Calculated properties

| Crystal | Space group | Case | Method | Remark | Net moment [μB/atom] | observed |
|---|---|---|---|---|---|---|
| TlTiO(AsO4) | Pna21 | - | r2SCAN+U | - | 0.00 | - |
| Zr6Cr3Ir2Pt | Cmmm, No. 65 | - | BLYP | - | 0.19 | - |
| Co2PtNiCu4 | P3m1 | (11-20) surface, 3.8 Å film | r2SCAN+rVV10 | - | 0.63 | - |
| In2VBr6 | R3, No. 146 | - | r2SCAN+U+rVV10 | - | 0.00 | - |
| Sc2Te2S | Fdd2, No. 43 | - | r2SCAN+rVV10 | - | 0.00 | - |
| V5MnFe4(110) surface | P4/mmm, No. 123 | slab thickness = 4.0 Å | PBEsol | - | 0.01 | - |
| Mg7MnO6(AsO4)2 | P3, No. 143 | - | r2SCAN+U+rVV10 | - | 0.00 | - |
| ScMn2Si2 | I4/mmm, No. 139 | - | r2SCAN+rVV10 | - | 0.88 | - |
| La9MgIn2 | P4/mmm, No. 123 | - | r²SCAN | - | 0.06 | - |
| RbFeSe2 | C2/c, No. 15 | +1.6% biaxial strain parallel to (010), zero out-of-plane strain | LDA | - | 0.00 | - |
| wurtz-kesterite Li2CoSnS4 | - | - | r²SCAN | - | 0.00 | - |
| Ti15NbO32 | P-4m2, No. 115 | - | r2SCAN+U | - | 0.00 | - |
| Sc2O | Fd-3m, No. 227 | - | r²SCAN | - | 0.00 | - |
| Heusler Pd2MnSb | Fm-3m | - | r²SCAN | - | 1.11 | saturation moment per atom = 1.1 μB (L2_1 Heusler) |
| U2N2Te | I4/mmm, No. 139 | - | HSE06 | - | 0.80 | - |
| L21 Fe2VSn | - | - | r²SCAN | - | 0.00 | - |
| Fr2CrSe2 | Ibam, No. 72 | - | r2SCAN+rVV10 | - | 0.00 | - |
| SrPbGeO4 | P212121 | - | HSE06 | - | 0.00 | - |
| MnFe3Ge2 | P21/m, No. 11 | - | r²SCAN | the magnetic order is undecided | 1.72 | - |
| Mg7Hg8GeSi16As32 | I-4, No. 82 | - | r2SCANh | - | 0.00 | - |
| K3CeSc2S6 | C2/m, No. 12 | - | r²SCAN | - | 0.08 | - |
| LaFe2Sn | P63/mmc, No. 194 | - | r²SCAN | - | 1.12 | - |
| Cs2TlNpBr6 | Pmmn, No. 59 | - | r2SCAN+U | - | 0.40 | - |
| RbGdCuSe3 | Cmcm, No. 63 | - | r2SCAN+rVV10 | - | 0.00 | - |